First-principles data

Calculations on Cu3P in P-3m1 with r²SCAN yield a density of states at the Fermi level of 0.11 per eV per atom.
Calculations on CuSnF6 in P-1, triclinic (-4.5% [010] uniaxial strain) with r²SCAN yield a largest single-site spin moment (m_max) of 0.816 μB, an E_strain of 2.575 meV/atom and a uniaxial stress σ (positive in tension) of -1.477 GPa.
Calculations on CaSnSe2 in P4/mmm, tetragonal with r2SCAN+rVV10 yield an atomic volume of 26 Å^3/atom.
Calculations on a hydrogen interstitial (H_i) in barium hexafluorostannate (BaSnF6) in R-3, rhombohedral (at the chemical potential limit most favorable to the defect) with r2SCAN with HSE06 band edges yield a formation energy in the +1 charge state with the Fermi level at the valence band maximum of -3.62 eV, a formation energy in the 0 charge state with the Fermi level at the valence band maximum of 2.98 eV and a formation energy in the -1 charge state with the Fermi level at the valence band maximum of 8.64 eV.
Calculations on Fe3CoPd2 in P4/mmm, tetragonal with r²SCAN yield a density of states within about 0.2 eV of the Fermi energy of 0.525 states/eV per atom, a spin polarization ratio near the Fermi energy of -55.59 %, a polycrystalline shear modulus in the Voigt-Reuss-Hill approximation of 75.91 GPa, an E_Hill of 199.8 GPa, an elastic modulus C11 of 298.3 GPa and an elastic modulus C12 of 82.27 GPa.
Calculations on Ba3Pd2Au3 in Cmcm with r²SCAN yield a reflectance at a wavelength of 450 nm of 38 %, a reflectance at a wavelength of 550 nm of 37 %, a reflectance at a wavelength of 633 nm of 43 % and a reflectance at a wavelength of 650 nm of 43 %.
With r²SCAN, we obtain for ScTaFeRu in F-43m a Re εr at 633 nm wavelength of 13 and an imaginary dielectric function ε2(633 nm) of 23.
Calculations on Ga substituting for Zn in ZnIn2Se4 in I41/amd (1 in 4) with GGA-PBEsol yield a density of states within about 0.4 eV of the Fermi energy of 0.133 states/eV per atom.
With r2SCAN with spin–orbit coupling, we obtain for electrons in Zn3BeSe4 in I-42m a maximum S²σ/τ at room temperature of 1.6 ×10¹⁰ W/(m K² s), a maximum S²σ/τ at 600 K of 4.4 ×10¹⁰ W/(m K² s) and a maximum S²σ/τ at 900 K of 8.2 ×10¹⁰ W/(m K² s).
Calculations on holes in the valence band of alumina (Al2O3) in Pbcn, orthorhombic with r2SCAN with spin–orbit coupling yield a Seebeck coefficient at room temperature and a carrier concentration of 1e+18 cm⁻³ of 643 uV/K, a Seebeck coefficient at room temperature and a carrier concentration of 1e+19 cm⁻³ of 446 uV/K, a Seebeck coefficient at room temperature and a carrier concentration of 1e+20 cm⁻³ of 260 uV/K and a Seebeck coefficient at room temperature and a carrier concentration of 1e+21 cm⁻³ of 133 uV/K.
Calculations on holes in the valence band of C4H6ClCuN10 in P2/c, monoclinic with r2SCAN with spin–orbit coupling (remark: The undoped crystal's own electrons and holes change the coefficient by 10 μV/K or more up to 10¹⁸ per cm³ at 300 K, up to 10²⁰ at 600 K and up to 10²⁰ at 900 K, and the second set's often at heavier doping and lower temperature too. Those values hang on the gap, and on giving electrons and holes the same relaxation time. r2SCAN usually makes a gap too narrow. HSE06 gives these bands a gap of 1.34 eV; The holes are so heavy that they may hop rather than move in bands, which the calculation assumes) yield a maximum S²σ/τ at room temperature of 9.6 ×10¹⁰ W/(m K² s), a maximum S²σ/τ at 600 K of 9.4 ×10¹⁰ W/(m K² s) and a maximum S²σ/τ at 900 K of 8.2 ×10¹⁰ W/(m K² s).
With r²SCAN, we obtain for the (0001) surface of GeVO2 in R-3m, rhombohedral (top layer Ge, then O) a work function Φ of 3.3 eV.
Calculations on La5Ga4 in C2/m, monoclinic with r²SCAN yield a G-modulus of 21.9 GPa, a Young modulus of 55.6 GPa, a Poisson's ratio ν of 0.27, a mass density of 6.28 g/cc, a bulk modulus of elasticity of 32.5 GPa and a universal anisotropy factor AU of 3.4.
With r2SCAN+rVV10, we obtain for Tl4Y3PaTe8 in R-3m a magnetization M of 0.0 μB/atom.
Calculations on Ga3AlAs3Sb in R3m with r²SCAN yield a calculated minimum direct band gap of 0.286 eV.
With r2SCAN with HSE06 band edges, we obtain for a copper interstitial (Cu_i) in Mg2PN3 in Cmc21, orthorhombic (at the chemical potential limit most favorable to the defect) a formation energy in the +2 charge state with the Fermi level at the valence band maximum of 1.49 eV, a formation energy in the +1 charge state with the Fermi level at the valence band maximum of 2.41 eV and a formation energy in the -1 charge state with the Fermi level at the valence band maximum of 10.52 eV.
With r²SCAN, we obtain for Ni2CoAl in F-43m, cubic an average Bader charge of Ni of -0.60 e, an average Bader charge of Co of -0.70 e and an average Bader charge of Al of 1.90 e.
With r²SCAN, we obtain for La4NiPt in P21/m, monoclinic an elastic tensor component C44 of 18.0 GPa, an elastic tensor component C55 of 21.3 GPa, an elastic tensor component C66 of 5.3 GPa, an elastic tensor component C15 of -8.8 GPa, an elastic tensor component C25 of -0.7 GPa and an elastic tensor component C35 of -3.7 GPa.
With r²SCAN, we obtain for Zr10Ga6N in P-31m a temperature coefficient of resistivity at room temperature of 0.36 % per K, a resistivity ρ at T = 77 K of 31 micro-ohm cm, a ρ_wire (8 nm, 300 K, best of three axes) of 110 micro-ohm cm, a current-weighted MFP at room temperature of 1.4 nm, a Drude scattering time τ at room temperature of 4.6 fs and an electronic thermal conductivity from the Wiedemann–Franz law at room temperature of 4.2 W/(m·K).
With r2SCAN+rVV10, we obtain for Na2BaGeTe4 in I-42m, tetragonal a shortest Ge–Te bond length of 2.61 angstrom, a shortest Na–Te bond length of 3.19 angstrom and a shortest Ba–Te bond length of 3.50 angstrom.
Calculations on NH4HS2O7 in P21/c with r2SCAN+rVV10 shifted to the HSE06 gap yield an index of refraction along b at a wavelength of 589 nm of 1.55, a refractive index at 589 nm for light polarized at 34° to a of 1.55 and a principal refractive index at 589 nm (axis inclined 50° to c) of 1.58.
Calculations on MnPdNi10 in C2/m, monoclinic with r2SCAN+rVV10 yield an atomic volume of 11 Å^3/atom.
With r²SCAN, we obtain for Pt2RhGa in P4/mmm, tetragonal a N_5d(EF) of Pt in states/(eV·Pt atom) of 0.50, a N_4d(EF) of Rh in states/(eV·Rh atom) of 0.93, a N_4s(EF) of Ga in states/(eV·Ga atom) of 0.21 and a N_4p(EF) of Ga in states/(eV·Ga atom) of 0.13.
With r²SCAN, we obtain for Li2CuAl2 in R-3m, rhombohedral a reflectance at a wavelength of 450 nm of 56 %, a reflectance at a wavelength of 550 nm of 56 %, a reflectance at a wavelength of 633 nm of 49 % and a reflectance at a wavelength of 650 nm of 47 %.